Calculated properties

compound & space group & method & remark & result \\
\hline
PbCd5SSe5 & R3 & PBEsol & - & volume of the conventional unit cell (hexagonal axes, Z = 3) 1044 Å³ \\
P3O7 & Pnma & r²SCAN & - & volume of the unit cell 1002 Å³; number of formula units Z 8 \\
W3Ta2Hf & Cmm2 & HSE06 & - & unit-cell volume (12 atoms) 208.6 Å³ \\
SnSi2Ge3 & I-4m2 & GFN1-xTB (tight binding) & - & volume of the unit cell (12 atoms) 294.4 Å³ \\
orthorhombic GeS & Pnma & HSE06 & - & cell volume (8 atoms) 175.1 Å³ \\
BiPd4As3 & Imm2 & r²SCAN & - & unit cell volume 295.5 Å³; number of atoms in the cell 16 \\
Mo6W2Nb3Ta & Immm & r²SCAN & - & unit cell volume 393.3 Å³; number of atoms in the cell 24 \\
TlGeSbCl6 & P312 & PBEsol & - & cell volume (9 atoms) 279.6 Å³; volume per atom 31.07 Å³ \\
Ga3Ni2Mn & P4/mmm & PBEsol & not the ground state & unit cell volume 72.68 Å³; number of atoms in the cell 6; volume per atom 12.11 Å³ \\
Al3Mo4 & P6/mmm & HSEsol & - & cell volume V (7 atoms) 101.0 Å³ \\
ZrCoGe2 & P4/nmm & r2SCAN+rVV10 & - & cell volume 127.8 Å³; number of formula units Z 2; volume per atom 15.97 Å³ \\
MoVHf4N4 & Cm & HSE06 & - & volume of the unit cell (Z = 2) 252.8 Å³ \\
PtW & P4/mmm & optB88-vdW & - & unit cell volume 31.29 Å³; number of atoms in the cell 2 \\
rutile RhO2 & - & MACE-MPA-0 (machine-learned potential) & - & cell volume V (Z = 2) 65.55 Å³ \\
3C-SiC & F-43m & RPBE & - & unit cell volume 85.07 Å³; number of formula units Z 4; volume per atom 10.63 Å³ \\
In3Ru & P42/mnm & r²SCAN & - & volume of the conventional unit cell 359.8 Å³; number of formula units Z 4; volume per atom 22.49 Å³ \\
CuSeO4 & Cmcm & SevenNet-0 (machine-learned potential) & - & conventional cell volume (Z = 4) 303.6 Å³ \\
Co6MnB3 & P63mc & r²SCAN & - & volume of the unit cell 184.2 Å³; number of formula units Z 2; volume per atom 9.210 Å³ \\
beta-CuCNS & R3m & PBEsol & - & volume of the conventional unit cell (hexagonal axes) 199.2 Å³; number of atoms in the cell 12 \\
In8PAs7 & R3 & PET-OMat-S+D3(BJ) (machine-learned potential) & - & volume of the unit cell (hexagonal axes) 1222 Å³; number of atoms in the cell 48 \\
TlGaSSe & P63mc & rVV10 & - & cell volume (Z = 2) 216.5 Å³ \\
Ta & Im-3m & SCAN & - & unit-cell volume (2 atoms) 35.12 Å³; volume per atom 17.56 Å³ \\
Pd3S & Cmcm & r2SCAN+SOC & - & volume of the unit cell 252.4 Å³; number of atoms in the cell 16; volume per atom 15.78 Å³ \\
ScAlN2 & P3m1 & r²SCAN & - & unit cell volume 49.39 Å³; number of atoms in the cell 4 \\
RuCoSc2 & Fm-3m & r²SCAN & - & unit cell volume 255.8 Å³; number of atoms in the cell 16 \\
Sn5Cu3Ir2Zr4Sc & C2 & r²SCAN & - & conventional cell volume 616.5 Å³; number of formula units Z 2 \\
In2Pd5Ni & P4/nmm & r²SCAN & - & volume of the conventional unit cell 246.9 Å³; number of atoms in the cell 16 \\
GaCd2AuTe4 & I-42m & r²SCAN & - & unit cell volume 520.9 Å³; number of atoms in the cell 16; volume per atom 32.55 Å³ \\
ZrPbO3 & Amm2 & r²SCAN & - & conventional cell volume (Z = 2) 146.9 Å³ \\
IrSi3As3 & Pmn21 & r²SCAN & - & volume of the conventional unit cell 260.7 Å³; number of formula units Z 2; volume per atom 18.62 Å³ \\
In4LaSr3 & P4/mmm & HSE06 & - & unit cell volume (Z = 1) 264.0 Å³ \\
SnMgSr & Pnma & r²SCAN & - & volume of the unit cell 355.6 Å³; number of formula units Z 4 \\